[TASK] Zn2AlNS2 (Cmc21) (remark: doubtful): CBM effective mass = 0.41 m_0
[r²SCAN] (100)-oriented beta-Au2Al surface, terminated by 2 Au, with Au, 2 Au and 2 Al beneath: tensile surface stress τ averaged over in-plane directions = 2.7 N/m
[r2SCAN with HSE06 band edges] Zn4V2O9 (No. 4), substitutional lithium impurity at the zinc site, 2a (0.26, 0.38, 0.74): zero-phonon energy for electron capture at a centre of charge 0 = 3.14 eV, reorganization energy for electron capture by the q = 0 defect = 1.00 eV, avg. phonon energy (e⁻ capture at q = 0) = 42 meV, lower-bound estimate of the Huang–Rhys parameter S for electron trapping in charge state 0 = 24.0, classical electron capture barrier ΔEb (initial charge 0) = 1.14 eV, emission maximum assuming radiative electron capture by a center of charge 0 = 2.14 eV
[r2SCAN+U] pyrophanite (manganese titanate) (No. 148): average linear TEC at T = 100 K = 3.4 ppm/°C, average linear TEC at T = 200 K = 6.9 ppm/°C, average linear TEC at T = 300 K = 8.5 ppm/°C, average linear TEC at T = 400 K = 9.3 ppm/°C, average linear TEC at T = 500 K = 9.7 ppm/°C, average linear TEC at T = 700 K = 10.1 ppm/°C
[r²SCAN] YbPdPb (No. 189): N_5d(EF) of Yb in states/(eV·Yb atom) = 0.44, N_4f(EF) of Yb in states/(eV·Yb atom) = 1.66, N_4d(EF) of Pd in states/(eV·Pd atom) = 0.17, N_6s(EF) of Pb in states/(eV·Pb atom) = 0.027, N_6p(EF) of Pb in states/(eV·Pb atom) = 0.60
[r²SCAN] Hf3Mn2Ni (P4/mmm): interband imaginary permittivity ε″ at 3 eV = 22, interband imaginary permittivity ε″ at 5 eV = 12
[r²SCAN] (11-22)-oriented ZrOsSi surface (No. 189): surface energy per unit area = 2.50 J m⁻²
[r²SCAN] Ba2PtNpO6 (No. 12), 237Np Mössbauer parameters: Np isomer shift relative to NpAl2 = -57 mm/s
[r2SCAN+rVV10] TaOI2 (No. 12), for T = 600 K: frequency ω at which the normalized cumulative κL of 100 nm grains reaches 50% = 75 cm⁻¹, frequency ω at which the normalized cumulative κL of 100 nm grains reaches 90% = 460 cm⁻¹
[RPA+ on HSE06's orbitals] zinc-blende boron arsenide, diffusion of interstitial hydrogen, q = +1 (remark: this method missed its lab check): Em (3D) = 0.73 eV
[r2SCAN+rVV10] HgInBr (P4/nmm): Vzz(In) = -4.50 ×10²¹ V/m², (Vxx − Vyy)/Vzz at the In site = 0.00, In quadrupolar coupling magnitude = 84.0 MHz, highest ν_NQR(In) = 14.0 MHz, Vzz(Br) = -2.16 ×10²¹ V/m², (Vxx − Vyy)/Vzz at the Br site = 0.00
[PBEsol+DMFT at 600 K with a fixed double counting] TiVAs2 (P-3m1), double counting: fixed, bands: pbesol, kelvin: 600: magnetic-ion character at the poorer band edge in DMFT, set to 0 if gapless or if a wide band determines the gap = 0.00 %